Computed values

Task: estimate the r2SCAN with HSE06 band edges result for an Y_Ga center in perovskite GaYO₃.
Answer: zero-phonon line for electron capture in charge state +1 5.00 eV, reorganisation energy λ for electron capture by a centre of charge +1 1.38 eV, ⟨ħω⟩ (e⁻ capture, initial q = +1) 50 meV, lower bound on the Huang–Rhys factor S for electron capture in charge state +1 27.6, classical energy barrier to non-radiative electron capture by the defect in charge state +1 2.37 eV and luminescence peak if a centre of charge +1 captures an electron radiatively 3.62 eV

Q: What does r2SCAN+rVV10 with HSE06 band edges give for an Yᵢ center in MgY₂Se₄ spinel (remark: further charges may be stable)?
A: The ZPL for capture of a valence-band hole (initial charge state +2) is 1.60 eV, the Franck-Condon shift d_FC for capture of a hole by a center of charge +2 is 0.22 eV, the free-to-bound emission peak (radiative hole capture, initial q = +2) is 1.37 eV and the 300 K emission peak width (FWHM) for capture of a VBM hole by the +2 charge state is 0.25 eV.

Q: What does DD-RSH-CAM give for a Sn_C center in 4H-SiC (site 2b at 1/3 2/3 0.44)?
A: The zero-phonon line for electron capture in charge state +1 is 2.27 eV, the reorganisation energy λ for electron capture by a centre of charge +1 is 0.38 eV, the ⟨ħω⟩ (e⁻ capture, initial q = +1) is 83 meV, the lower bound on the Huang–Rhys factor S for electron capture in charge state +1 is 4.6, the classical energy barrier to non-radiative electron capture by the defect in charge state +1 is 2.34 eV and the luminescence peak if a centre of charge +1 captures an electron radiatively is 1.89 eV.

Task: estimate the r2SCAN with HSE06 band edges result for interstitial Al in kyanite-type Al2GeO5 (P-1) (remark: further charges may be stable).
Answer: zero-phonon line for electron capture in charge state +3 3.36 eV and reorganisation energy λ for electron capture by a centre of charge +3 2.57 eV

Task: estimate the r2SCAN with HSE06 band edges result for a N_O center in ordered Ba₁.₅Sr₀.₅ZnWO₆ (R3m) (site 9b at 0.17 0.83 0.08).
Answer: zero-phonon line for electron capture in charge state 0 2.87 eV, reorganisation energy λ for electron capture by a centre of charge 0 1.52 eV, ⟨ħω⟩ (e⁻ capture, initial q = 0) 50 meV, lower bound on the Huang–Rhys factor S for electron capture in charge state 0 30.5, classical energy barrier to non-radiative electron capture by the defect in charge state 0 0.30 eV and luminescence peak if a centre of charge 0 captures an electron radiatively 1.34 eV

Q: What does r2SCAN with HSE06 band edges give for Li on Be's site in MgBe2S3 (Cc) (site 4a at 0.5 0.24 0.99) (remark: further charges may be stable)?
A: The zero-phonon line for electron capture in charge state 0 is 3.19 eV, the reorganisation energy λ for electron capture by a centre of charge 0 is 0.56 eV, the ⟨ħω⟩ (e⁻ capture, initial q = 0) is 48 meV, the lower bound on the Huang–Rhys factor S for electron capture in charge state 0 is 11.5, the classical energy barrier to non-radiative electron capture by the defect in charge state 0 is 3.13 eV and the luminescence peak if a centre of charge 0 captures an electron radiatively is 2.63 eV.

Task: estimate the DD-RSH-CAM result for interstitial Zn in B-Ta2O5 (C2/c) (remark: further charges may be stable).
Answer: ZPL for capture of a valence-band hole (initial charge state +1) 4.95 eV, Franck-Condon shift d_FC for capture of a hole by a center of charge +1 0.68 eV, mean phonon energy E_ph for capture of a hole by the +1 charge state 91 meV, Huang–Rhys factor (lower bound) for hole capture in the +1 charge state 7.5, classical activation energy for non-radiative capture of a hole by the defect with charge +1 6.67 eV and free-to-bound emission peak (radiative hole capture, initial q = +1) 4.26 eV

Task: estimate the r2SCAN with HSE06 band edges result for K on Ba's site in Ba2P2TeO9 (P-1) (site 2i at 0.37 0.81 0.42) (remark: further charges may be stable).
Answer: zero-phonon line for electron capture in charge state 0 3.67 eV, reorganisation energy λ for electron capture by a centre of charge 0 1.35 eV, ⟨ħω⟩ (e⁻ capture, initial q = 0) 69 meV, lower bound on the Huang–Rhys factor S for electron capture in charge state 0 19.7, classical energy barrier to non-radiative electron capture by the defect in charge state 0 1.00 eV and luminescence peak if a centre of charge 0 captures an electron radiatively 2.32 eV

Task: estimate the r2SCAN with HSE06 band edges result for a Cr_Al center in monoclinic Al₂SrO₄ (site 2a at 0.22 0.32 0.71).
Answer: ZPL for capture of a valence-band hole (initial charge state 0) 3.70 eV, Franck-Condon shift d_FC for capture of a hole by a center of charge 0 1.48 eV, mean phonon energy E_ph for capture of a hole by the 0 charge state 76 meV, Huang–Rhys factor (lower bound) for hole capture in the 0 charge state 19.3, classical activation energy for non-radiative capture of a hole by the defect with charge 0 0.84 eV and free-to-bound emission peak (radiative hole capture, initial q = 0) 2.23 eV

Task: estimate the DD-RSH-CAM result for a Hᵢ center in wakefieldite (VYO₄).
Answer: ZPL for capture of a valence-band hole (initial charge state 0) 3.23 eV, Franck-Condon shift d_FC for capture of a hole by a center of charge 0 1.32 eV and mean phonon energy E_ph for capture of a hole by the 0 charge state 92 meV

Q: What does r2SCAN with HSE06 band edges give for a Be_Y center in cubic Y₂O₃ (site 8a at 0 0 0)?
A: The zero-phonon line for electron capture in charge state 0 is 4.12 eV, the reorganisation energy λ for electron capture by a centre of charge 0 is 1.12 eV, the ⟨ħω⟩ (e⁻ capture, initial q = 0) is 50 meV, the lower bound on the Huang–Rhys factor S for electron capture in charge state 0 is 22.5, the classical energy barrier to non-radiative electron capture by the defect in charge state 0 is 2.00 eV and the luminescence peak if a centre of charge 0 captures an electron radiatively is 3.00 eV.

Task: estimate the r2SCAN with HSE06 band edges result for interstitial O in Au3ScO6 (P-1) (remark: further charges may be stable).
Answer: ZPL for capture of a valence-band hole (initial charge state -1) 2.08 eV and Franck-Condon shift d_FC for capture of a hole by a center of charge -1 1.51 eV

Q: What does r2SCAN with HSE06 band edges give for a F_O center in CaSnB₂O₆ (R3̄)?
A: The ZPL for capture of a valence-band hole (initial charge state -1) is 4.22 eV, the Franck-Condon shift d_FC for capture of a hole by a center of charge -1 is 1.45 eV, the mean phonon energy E_ph for capture of a hole by the -1 charge state is 64 meV, the Huang–Rhys factor (lower bound) for hole capture in the -1 charge state is 22.5, the classical activation energy for non-radiative capture of a hole by the defect with charge -1 is 1.33 eV and the free-to-bound emission peak (radiative hole capture, initial q = -1) is 2.78 eV.

Task: estimate the r2SCAN with HSE06 band edges result for C on O's site in Sc2(SeO3)2(SeO4) (P21/c) (site 4e at 0.27 0.72 0.88).
Answer: zero-phonon line for electron capture in charge state -1 1.79 eV, reorganisation energy λ for electron capture by a centre of charge -1 0.68 eV, ⟨ħω⟩ (e⁻ capture, initial q = -1) 71 meV, lower bound on the Huang–Rhys factor S for electron capture in charge state -1 9.6, classical energy barrier to non-radiative electron capture by the defect in charge state -1 0.45 eV and luminescence peak if a centre of charge -1 captures an electron radiatively 1.11 eV

Q: What does r2SCAN with HSE06 band edges give for Sc vacancy in wolframite-type ScTaO4 (P2/c) (remark: further charges may be stable)?
A: The zero-phonon line for electron capture in charge state +1 is 4.04 eV and the reorganisation energy λ for electron capture by a centre of charge +1 is 3.17 eV.

Q: What does r2SCAN with HSE06 band edges give for a V_In center in InSiO₃ (P3̄1m)?
A: The zero-phonon line for electron capture in charge state -1 is 2.22 eV, the reorganisation energy λ for electron capture by a centre of charge -1 is 1.72 eV, the ⟨ħω⟩ (e⁻ capture, initial q = -1) is 52 meV, the lower bound on the Huang–Rhys factor S for electron capture in charge state -1 is 33.2 and the classical energy barrier to non-radiative electron capture by the defect in charge state -1 is 0.04 eV.

Q: What does r2SCAN with HSE06 band edges give for a N_O center in BaZn₃Sn₄O₁₂ (barium zinc tin oxide) (Im3̄)?
A: The ZPL for capture of a valence-band hole (initial charge state -1) is 2.14 eV.

Task: estimate the r2SCAN with HSE06 band edges result for a Si_Ga center in Ga₂SiS (I4̄2d).
Answer: ZPL for capture of a valence-band hole (initial charge state -1) 1.49 eV, Franck-Condon shift d_FC for capture of a hole by a center of charge -1 1.01 eV, mean phonon energy E_ph for capture of a hole by the -1 charge state 12 meV, Huang–Rhys factor (lower bound) for hole capture in the -1 charge state 81.4 and classical activation energy for non-radiative capture of a hole by the defect with charge -1 0.06 eV

Task: estimate the r2SCAN with HSE06 band edges result for a V_O center in Tb₃WO₉B (P6₃) (site 6c at 0.2 0.73 0.67) (remark: further charges may be stable).
Answer: ZPL for capture of a valence-band hole (initial charge state +1) 3.52 eV, Franck-Condon shift d_FC for capture of a hole by a center of charge +1 1.48 eV, mean phonon energy E_ph for capture of a hole by the +1 charge state 55 meV, Huang–Rhys factor (lower bound) for hole capture in the +1 charge state 26.8, classical activation energy for non-radiative capture of a hole by the defect with charge +1 0.70 eV and free-to-bound emission peak (radiative hole capture, initial q = +1) 2.03 eV

Q: What does r2SCAN with HSE06 band edges give for a Sb_Ge center in GeS₂ (I4̄2d)?
A: The zero-phonon line for electron capture in charge state +1 is 1.97 eV, the reorganisation energy λ for electron capture by a centre of charge +1 is 0.76 eV, the ⟨ħω⟩ (e⁻ capture, initial q = +1) is 38 meV, the classical energy barrier to non-radiative electron capture by the defect in charge state +1 is 0.48 eV, the luminescence peak if a centre of charge +1 captures an electron radiatively is 1.21 eV and the full width at half maximum of the emission band at room temperature for electron capture at charge +1 is 0.51 eV.

Task: estimate the r2SCAN+rVV10 with HSE06 band edges result for a V_Ba center in Ba₂OSe (Pmn2₁) (site 2a at 0 0.07 0).
Answer: zero-phonon line for electron capture in charge state -1 1.92 eV, reorganisation energy λ for electron capture by a centre of charge -1 0.77 eV, ⟨ħω⟩ (e⁻ capture, initial q = -1) 18 meV, lower bound on the Huang–Rhys factor S for electron capture in charge state -1 42.1, classical energy barrier to non-radiative electron capture by the defect in charge state -1 0.42 eV and luminescence peak if a centre of charge -1 captures an electron radiatively 1.15 eV

Q: What does r2SCAN with HSE06 band edges give for an As_Ga center in CuPt-ordered GaAs₀.₅P₀.₅ (site 3a at 0 0 0)?
A: The ZPL for capture of a valence-band hole (initial charge state 0) is 0.98 eV, the Franck-Condon shift d_FC for capture of a hole by a center of charge 0 is 0.17 eV, the mean phonon energy E_ph for capture of a hole by the 0 charge state is 26 meV, the Huang–Rhys factor (lower bound) for hole capture in the 0 charge state is 6.5, the classical activation energy for non-radiative capture of a hole by the defect with charge 0 is 0.97 eV and the free-to-bound emission peak (radiative hole capture, initial q = 0) is 0.81 eV.

Task: estimate the r2SCAN with HSE06 band edges result for a Nᵢ center in ordered In₀.₅Ga₀.₅N (I4̄2d) (remark: further charges may be stable).
Answer: zero-phonon line for electron capture in charge state +2 0.93 eV and reorganisation energy λ for electron capture by a centre of charge +2 0.58 eV

Task: estimate the r2SCAN with HSE06 band edges result for a V_Ba center in BaMg₃TiN₄ (barium magnesium titanium nitride) (Cm).
Answer: zero-phonon line for electron capture in charge state -1 2.42 eV, reorganisation energy λ for electron capture by a centre of charge -1 0.50 eV, ⟨ħω⟩ (e⁻ capture, initial q = -1) 58 meV, lower bound on the Huang–Rhys factor S for electron capture in charge state -1 8.7, classical energy barrier to non-radiative electron capture by the defect in charge state -1 1.82 eV and luminescence peak if a centre of charge -1 captures an electron radiatively 1.92 eV